Simulation summary

* MnPt3O8, sheet: hybrid DFT (HSE06) electron affinity (EA) 5.72 eV